Simulation summary

monoclinic SrBiO₂F (P2₁/m) | r2SCAN | vibrational free energy (50 K) 45 meV/atom | vibrational free energy (100 K) 42 meV/atom | vibrational free energy (200 K) 26 meV/atom | vibrational free energy (298 K) 0.0 meV/atom | vibrational free energy (600 K) -117 meV/atom | vibrational free energy (1000 K) -331 meV/atom
orthorhombic Co₂Mn₃O₈ (Pmn2₁) | r²SCAN+U and PBEsol+U | elastic constant (C44) 32.4 GPa | elastic constant (C55) 48.5 GPa | elastic constant (C66) 109 GPa
triclinic K₂Cd(O₂)(SeO₄)₂ (P-1) | r²SCAN shifted to the HSE06 gap | refractive index at long wavelengths 1.62 | electronic permittivity 2.62 | refractive index at 589 nm 1.64 | birefringence at long wavelengths 0.057 | birefringence at 589 nm 0.061 | Abbe number 48
orthorhombic Fe₂Co₃Al (Cmmm) | r2SCAN | density 7.64 g/cm³ | energy above competing phases 16 meV/atom | cohesive energy 4.84 eV/atom | states at Fermi level 0.17 per eV per atom
trigonal CaRhIrO₆ (P-31c) | r2SCAN | energy above hull 38 meV/atom | cohesive energy 4.91 eV/atom | density 6.24 g/cm³ | formation energy with spin-orbit coupling -1.398 eV/atom
tetragonal LiCa₂NS (P4/mmm) | r²SCAN with spin–orbit coupling | valence spin splitting 0.00 meV | valence spin splitting coefficient α 0.00 eV Å | conduction spin splitting 0.00 meV | conduction spin splitting coefficient α 0.00 eV Å
alpha-ditantalum carbide | r2SCAN | shear modulus 149 GPa | Young's modulus 378 GPa
orthorhombic FrTaB₂O₆ (Pmn2₁) | r2SCAN | energy above hull 0.0 meV/atom | density 5.86 g/cm³ | formation energy with spin-orbit coupling -2.771 eV/atom
tetragonal CaAg₂Si₂ (I4/mmm) | TM | volume 18.6 Å³/atom
Ta5NbPt2 (P-4m2) | r2SCAN | elastic constant (C11) 456 GPa | elastic constant (C12) 127 GPa | elastic constant (C13) 127 GPa | elastic constant (C33) 451 GPa | elastic constant (C44) 77.6 GPa | elastic constant (C66) 80.5 GPa
orthorhombic RbK₂AlAs₂ (Ibam) | r²SCAN+rVV10 | volume 32.0 Å³/atom
rhombohedral TiSiC₂ (R3m) | PET-OMat-S (machine-learned potential) | bulk modulus 172 GPa
orthorhombic Eu₃In₂P₄ (Pnnm) | r²SCAN+rVV10 | net magnetic moment 2.33 μB/atom
trigonal BaSrZn₂O₂Se₂ (P3m1) | HSE06 | theoretical least direct gap 3.14 eV | theoretical band gap with spin-orbit coupling 3.01 eV | theoretical least direct gap with spin-orbit coupling 3.01 eV
rhombohedral Y₄AgSe₃ (R-3m) | r2SCAN | formation energy -1.56 eV/atom
monoclinic gallia, gallium–oxygen divacancy | PBE0 (remark: v_Ga–v_O can rearrange into a lower defect; the host may rearrange around v_Ga(-2); v_Ga can rearrange into a lower defect) | binding energy (positive if they attract) (v_Ga(-2) + v_O(+2) → v_Ga–v_O(0)) 3.26 eV
tetragonal Rh₃Cu (I4/mmm), nickel at the copper position, 1 of 8 replaced | HSE06 | density of states within about 0.4 eV of the Fermi level 0.774 states/eV per atom
CsSrGaF6 (P312) | r²SCAN shifted to the HSE06 gap | onset of direct absorption at 1 per μm 8.44 eV | theoretical onset above band gap 0.48 eV | onset of direct absorption at 10 per μm 9.05 eV | direct absorption at 589 nm 0.00 per μm | efficiency of an ideal solar cell 0.5 μm thick by direct absorption 0.0 %
triclinic Fe₄CoNi₇ (P-1) | r2SCAN | mean Bader charge (Fe) 0.37 e | mean Bader charge (Co) 0.11 e | mean Bader charge (Ni) -0.23 e
La10Se19 (P42/n), Cl on Se's site, site 2a at 0.25 0.25 0.25 | HSE06 | transition level above valence band (+1/0) 1.04 eV | transition level below conduction band (+1/0) 0.01 eV
Ti5MoGa3 (P63/mcm) | r2SCAN | electrons per atom (filled shells, Ti 3d) 2.9 | band centre from the Fermi level (filled shells, Ti 3d) -1.51 eV | electrons per atom (filled shells, Mo 4d) 5.3 | band centre from the Fermi level (filled shells, Mo 4d) -2.24 eV | electrons per atom (filled shells, Ga 4s) 1.2 | band centre from the Fermi level (filled shells, Ga 4s) -7.00 eV
tetragonal NbPt₅Zn₂ (I4/mmm), -1% equibiaxial strain in (001) | MACE-MPA-0 (machine-learned potential) | volume 15.2 Å³/atom
triclinic Ru₂PdNiSiGe₃ (P1), P1 configuration, 50% heteroatomic pairs | PBEsol | theoretical band gap 0.00 eV
hexagonal Nb₃CN₂ (P-62m) | PET-OMAD-S (machine-learned potential) | formation energy -1.03 eV/atom
tetragonal CaCoPN (P4/nmm) | r2SCAN | resistivity times mean free path along worst axis 37.7 ×10⁻¹⁶ Ω m²
orthorhombic HfZrSe₁₀ (Amm2), -3.6% biaxial (001) strain at constant perpendicular cell length | HSE06+D3(BJ) | energy relative to the unstrained cell 31.16 meV/atom | mean in-plane stress, positive in tension -6.079 GPa
hexagonal Sc₃Ir₂In₄ (P-6) | r2SCAN (remark: metallic, and in good metals electrons carry most of the heat) | bulk over shear modulus 2.00 | longitudinal sound speed 4.27 km/s | transverse sound speed 2.34 km/s | mean sound speed 2.61 km/s | Debye temperature 286 K | minimum lattice thermal conductivity 0.67 W/(m K)
monoclinic FeInAlF₆ (C2) | r²SCAN+U | shear modulus 10.2 GPa | Young's modulus 28.2 GPa | Poisson ratio 0.39 | density 3.65 g/cm³ | hydrostatic bulk modulus 37.8 GPa | universal anisotropy index 2.8
P-4m2 AlGaAs2(112) [zincblende (110)] on Pmc21 AlGaN2(100) [wurtzite (11-20)] | r²SCAN+rVV10 | work of separation 1.34 J/m² | shortest distance across 1.88 Å | interface dipole 0.11 eV
tetragonal Sc₂MoNi₉ (P4/mmm) | r2SCAN | interband ε2 (3 eV) 22 | interband ε2 (5 eV) 8.0
K2ZnGeCl6 (R3), +3% biaxial strain in the (10-10) plane | HSE06 | volume 35.1 Å³/atom
tetragonal ZrInSb (P4/nmm) | r²SCAN+rVV10 | mean Bader basin volume (Zr) 17.0 Å³ | mean Bader basin volume (In) 25.4 Å³ | mean Bader basin volume (Sb) 30.9 Å³